Calculated properties

With HSE, we obtain for the Be–Se complex (BeGa–SeAs) in gallium monoarsenide (GaAs) a complex binding energy ((Be_Ga–Se_As)× formed from Be_Ga′ + Se_As•, positive means attraction) of 0.44 eV.